1. orthorhombic Ag5 Pd2 Pt1 (space group Immm): r2SCAN meta-GGA E_hull 89 meV atom⁻¹, cohesive energy 3.52 eV atom⁻¹, density of states at the Fermi level 0.36 per eV per atom, unrenormalised electronic heat capacity coefficient 6.72 mJ/(mol K²), density 11.92 g/cm3, E_form (SOC) 0.016 eV atom⁻¹
2. tetragonal Au2 Cu1 Mg2 Sc2 Zn1 (space group P-4m2): r2SCAN meta-GGA E_hull 17 meV atom⁻¹, cohesive energy 3.50 eV atom⁻¹, density of states at the Fermi level 0.52 per eV per atom, unrenormalised electronic heat capacity coefficient 9.92 mJ/(mol K²), density 7.82 g/cm3, E_form (SOC) -0.552 eV atom⁻¹
3. Ca2IrZn3 (space group R-3m): r2SCAN meta-GGA E_hull 27 meV atom⁻¹, cohesive energy 3.03 eV atom⁻¹, density of states at the Fermi level 0.58 per eV per atom, unrenormalised electronic heat capacity coefficient 8.28 mJ/(mol K²), density 7.05 g/cm3, E_form (SOC) -0.406 eV atom⁻¹
4. tetragonal Rh4 Sn6 Sr1 (space group I-42m): r2SCAN meta-GGA E_hull 0.0 meV atom⁻¹, cohesive energy 4.51 eV atom⁻¹, density of states at the Fermi level 0.27 per eV per atom, unrenormalised electronic heat capacity coefficient 6.9 mJ/(mol K²), density 8.47 g/cm3, E_form (SOC) -0.591 eV atom⁻¹
5. cubic Bi1 Ca1 Pd1 (space group F-43m): r²SCAN+rVV10 E_hull 54 meV atom⁻¹, cohesive energy 3.84 eV atom⁻¹, density of states at the Fermi level 0.71 per eV per atom, unrenormalised electronic heat capacity coefficient 5.07 mJ/(mol K²), density 7.80 g/cm3, E_form (SOC) -0.752 eV atom⁻¹
6. Pd2AuAl2 (space group P4/mbm): r2SCAN meta-GGA E_hull 56 meV atom⁻¹, cohesive energy 4.45 eV atom⁻¹, density of states at the Fermi level 0.29 per eV per atom, unrenormalised electronic heat capacity coefficient 3.45 mJ/(mol K²), density 10.16 g/cm3, E_form (SOC) -0.687 eV atom⁻¹
7. orthorhombic C1 Ge1 Sb1 Sc4 (space group Cmcm): r2SCAN meta-GGA E_hull 9 meV atom⁻¹, cohesive energy 5.24 eV atom⁻¹, density of states at the Fermi level 0.68 per eV per atom, unrenormalised electronic heat capacity coefficient 11.27 mJ/(mol K²), density 4.59 g/cm3, E_form (SOC) -0.932 eV atom⁻¹
8. trigonal F9 K3 Mg2 Na1 (space group P-3m1): r2SCAN meta-GGA E_hull 43 meV atom⁻¹, cohesive energy 4.14 eV atom⁻¹, density of states at the Fermi level 0.69 per eV per atom, unrenormalised electronic heat capacity coefficient 24.3 mJ/(mol K²), density 2.92 g/cm3
9. hexagonal Si1 Ta1 V1 (space group P-62m): r2SCAN meta-GGA E_hull 58 meV atom⁻¹, cohesive energy 6.39 eV atom⁻¹, density of states at the Fermi level 0.24 per eV per atom, unrenormalised electronic heat capacity coefficient 1.74 mJ/(mol K²), density 9.81 g/cm3, E_form (SOC) -0.623 eV atom⁻¹
10. monoclinic Cu1 Ga2 Mg2 (space group C2/m): r2SCAN meta-GGA E_hull 39 meV atom⁻¹, cohesive energy 2.76 eV atom⁻¹, density of states at the Fermi level 0.33 per eV per atom, unrenormalised electronic heat capacity coefficient 3.95 mJ/(mol K²), density 4.77 g/cm3
11. orthorhombic Au1 Ba1 P1 (space group Cmcm): r²SCAN+rVV10 E_hull 49 meV atom⁻¹, cohesive energy 4.19 eV atom⁻¹, density of states at the Fermi level 0.009 per eV per atom, unrenormalised electronic heat capacity coefficient 0.06 mJ/(mol K²), density 7.43 g/cm3, E_form (SOC) -0.987 eV atom⁻¹
12. La3Au2Sn4 (space group C2/m): r2SCAN meta-GGA E_hull 19 meV atom⁻¹, cohesive energy 4.38 eV atom⁻¹, density of states at the Fermi level 0.52 per eV per atom, unrenormalised electronic heat capacity coefficient 11.16 mJ/(mol K²), density 8.41 g/cm3, E_form (SOC) -0.872 eV atom⁻¹
13. orthorhombic Co1 Er1 Ge1 (space group Pnma): r2SCAN meta-GGA E_hull 0.0 meV atom⁻¹, density of states at the Fermi level 0.39 per eV per atom, unrenormalised electronic heat capacity coefficient 2.76 mJ/(mol K²), density 9.62 g/cm3, net magnetisation without the 4f contribution 0.00 μB per formula unit
14. Mg2Co3Ge (space group R-3m): r2SCAN meta-GGA E_hull 53 meV atom⁻¹, cohesive energy 3.70 eV atom⁻¹, density of states at the Fermi level 0.52 per eV per atom, unrenormalised electronic heat capacity coefficient 7.32 mJ/(mol K²), density 5.97 g/cm3
15. Gd3WB7 (space group Cmcm): r2SCAN meta-GGA E_hull 10 meV atom⁻¹, cohesive energy 6.32 eV atom⁻¹, density of states at the Fermi level 0.17 per eV per atom, unrenormalised electronic heat capacity coefficient 4.5 mJ/(mol K²), density 9.04 g/cm3, E_form (SOC) -0.559 eV atom⁻¹
16. orthorhombic Hf1 Ru6 Ta5 (space group Cmmm): r2SCAN meta-GGA E_hull 75 meV atom⁻¹, cohesive energy 7.42 eV atom⁻¹, density of states at the Fermi level 0.94 per eV per atom, unrenormalised electronic heat capacity coefficient 26.4 mJ/(mol K²), density 14.65 g/cm3, E_form (SOC) -0.438 eV atom⁻¹
17. monoclinic Ge2 La3 Zn4 (space group C2/m): r2SCAN meta-GGA E_hull 15 meV atom⁻¹, cohesive energy 3.48 eV atom⁻¹, density of states at the Fermi level 0.41 per eV per atom, unrenormalised electronic heat capacity coefficient 8.73 mJ/(mol K²), density 6.54 g/cm3
18. Ti4NbRh5 (space group P4/mmm): r2SCAN meta-GGA E_hull 37 meV atom⁻¹, cohesive energy 5.98 eV atom⁻¹, density of states at the Fermi level 0.66 per eV per atom, unrenormalised electronic heat capacity coefficient 15.5 mJ/(mol K²), density 8.88 g/cm3
19. orthorhombic Mo4 Nb3 V1 (space group Pmmm): r2SCAN meta-GGA E_hull 25 meV atom⁻¹, cohesive energy 5.92 eV atom⁻¹, density of states at the Fermi level 0.58 per eV per atom, unrenormalised electronic heat capacity coefficient 10.96 mJ/(mol K²), density 9.20 g/cm3
20. Fe6PdPt5 (space group Immm): r2SCAN meta-GGA E_hull 1 meV atom⁻¹, cohesive energy 5.35 eV atom⁻¹, density of states at the Fermi level 0.62 per eV per atom, unrenormalised electronic heat capacity coefficient 17.6 mJ/(mol K²), density 14.14 g/cm3, E_form (SOC) -0.295 eV atom⁻¹
21. triclinic O8 Os2 Rb1 (space group P-1): r²SCAN+rVV10 E_hull 4 meV atom⁻¹, cohesive energy 4.94 eV atom⁻¹, density of states at the Fermi level 0.37 per eV per atom, unrenormalised electronic heat capacity coefficient 9.5 mJ/(mol K²), density 5.53 g/cm3, E_form (SOC) -1.228 eV atom⁻¹
22. Ba4Zn2Al3 (space group C2/m): r2SCAN meta-GGA E_hull 50 meV atom⁻¹, cohesive energy 2.64 eV atom⁻¹, density of states at the Fermi level 0.76 per eV per atom, unrenormalised electronic heat capacity coefficient 16.02 mJ/(mol K²), density 4.34 g/cm3
23. NiPt9Al2 (space group P4/mmm): r2SCAN meta-GGA E_hull 33 meV atom⁻¹, cohesive energy 5.74 eV atom⁻¹, density of states at the Fermi level 0.90 per eV per atom, unrenormalised electronic heat capacity coefficient 25.4 mJ/(mol K²), density 17.71 g/cm3, E_form (SOC) -0.471 eV atom⁻¹
24. SrMnCuGe2 (space group I-4m2): r2SCAN meta-GGA E_hull 12 meV atom⁻¹, cohesive energy 3.79 eV atom⁻¹, density of states at the Fermi level 0.21 per eV per atom, unrenormalised electronic heat capacity coefficient 2.45 mJ/(mol K²), density 6.00 g/cm3
25. monoclinic Co3 Fe2 Ir4 (space group C2/m): r2SCAN meta-GGA E_hull 95 meV atom⁻¹, cohesive energy 5.79 eV atom⁻¹, density of states at the Fermi level 0.84 per eV per atom, unrenormalised electronic heat capacity coefficient 17.73 mJ/(mol K²), density 15.21 g/cm3, E_form (SOC) -0.019 eV atom⁻¹
26. CsBeTiTe3 (space group P21/m): r²SCAN+rVV10 E_hull 29 meV atom⁻¹, cohesive energy 3.71 eV atom⁻¹, density of states at the Fermi level 0.09 per eV per atom, unrenormalised electronic heat capacity coefficient 1.32 mJ/(mol K²), density 4.99 g/cm3, E_form (SOC) -0.850 eV atom⁻¹
27. ScZrN2 (space group P4/mmm): r2SCAN meta-GGA E_hull 0.0 meV atom⁻¹, cohesive energy 6.93 eV atom⁻¹, density of states at the Fermi level 0.21 per eV per atom, unrenormalised electronic heat capacity coefficient 2.00 mJ/(mol K²), density 5.83 g/cm3
28. TaTe2 (space group Fmm2): r²SCAN+rVV10 E_hull 29 meV atom⁻¹, density of states at the Fermi level 0.12 per eV per atom, unrenormalised electronic heat capacity coefficient 0.87 mJ/(mol K²), density 8.62 g/cm3, E_form (SOC) -0.396 eV atom⁻¹ [experiment: TaTe2 (C2/m): density 9.4 g/cm³]
29. orthorhombic Ag1 La2 Si1 (space group Amm2): r2SCAN meta-GGA E_hull 50 meV atom⁻¹, cohesive energy 4.36 eV atom⁻¹, density of states at the Fermi level 0.64 per eV per atom, unrenormalised electronic heat capacity coefficient 6.00 mJ/(mol K²), density 6.19 g/cm3
30. Zr5Ni2Sb (space group I4/mcm): r2SCAN meta-GGA E_hull 79 meV atom⁻¹, cohesive energy 5.50 eV atom⁻¹, density of states at the Fermi level 0.87 per eV per atom, unrenormalised electronic heat capacity coefficient 16.48 mJ/(mol K²), density 7.23 g/cm3, E_form (SOC) -0.459 eV atom⁻¹
31. tetragonal Al2 Cu4 Sc1 V1 (space group P4/mmm): r2SCAN meta-GGA E_hull 70 meV atom⁻¹, cohesive energy 4.20 eV atom⁻¹, density of states at the Fermi level 0.36 per eV per atom, unrenormalised electronic heat capacity coefficient 6.72 mJ/(mol K²), density 6.08 g/cm3
32. RbPdNpSe3 (space group P21/m): r²SCAN+rVV10 E_hull 48 meV atom⁻¹, cohesive energy 4.33 eV atom⁻¹, density of states at the Fermi level 0.23 per eV per atom, unrenormalised electronic heat capacity coefficient 3.24 mJ/(mol K²), density 6.36 g/cm3, E_form (SOC) -1.282 eV atom⁻¹